DFT results

[PET-OMat-S (machine-learned potential)] Cd₃SeTe₂ (space group P3m1, No. 156): volume of the conventional unit cell (Z = 1) = 204.9 Å³
[EAM (force field)] CoNi₂Pd₂ (space group R3m, No. 160): volume of the conventional unit cell (hexagonal axes, Z = 3) = 192.2 Å³
[r2SCAN meta-GGA] Sr₂(HF)₂(HF₂)₂(PF₆)F (space group P4₁22, No. 91): volume of the conventional unit cell (Z = 4) = 973.6 Å³
[GGA-PBEsol] Pb₂ZrSnO₆ (space group R3, No. 146): volume of the conventional unit cell (hexagonal axes, Z = 3) = 416.8 Å³
[rVV10] BaAl₄Se₇ (space group Pc, No. 7): volume of the conventional unit cell (24 atoms) = 651.4 Å³, volume per atom = 27.14 Å³
[r2SCAN+U, at 300 K with vibrations] Ca₂Fe₂O₅ (dicalcium ferrite) (space group Pnma, No. 62): volume of the conventional unit cell = 453.2 Å³, number of atoms in the cell = 36
[r2SCAN meta-GGA] Sr2RhO4 (space group I4/mmm): volume of the conventional unit cell = 191.2 Å³, number of formula units Z = 2
[r2SCAN meta-GGA] BaSr₂Mn₄Hg₂As₄ (space group Cmmm, No. 65): volume of the conventional unit cell (26 atoms) = 637.8 Å³
[r2SCAN+U] Hf₂GeO₆ (space group P321, No. 150): volume of the conventional unit cell = 304.8 Å³, number of formula units Z = 3
[SevenNet-0 (machine-learned potential)] CrFeZnIn (space group P4mm): volume of the conventional unit cell = 59.45 Å³, number of atoms in the cell = 4
[PET-OMAD-S (machine-learned potential)] TaNbSe₈ (space group P422, No. 89): volume of the conventional unit cell = 219.6 Å³, number of formula units Z = 1
[optB88-vdW] ordered VAs₀.₅P₀.₅ (space group Amm2, No. 38): volume of the conventional unit cell = 351.1 Å³, number of atoms in the cell = 24, volume per atom = 14.63 Å³
[r2SCAN+rVV10] TlGaTe₂ (thallium gallium telluride) (space group I4/mcm, No. 140): volume of the conventional unit cell = 489.9 Å³, number of formula units Z = 4, volume per atom = 30.62 Å³
[DFT-LDA] HfScNi4Si4 (space group Cmmm): volume of the conventional unit cell = 260.7 Å³, number of atoms in the cell = 20
[optB88-vdW] B2 IrAl: volume of the conventional unit cell (Z = 1) = 27.84 Å³
[PET-OMAD-S (machine-learned potential)] ordered Si₀.₅Ge₀.₅ (space group P6₃/mmc, No. 194): volume of the conventional unit cell (4 atoms) = 70.34 Å³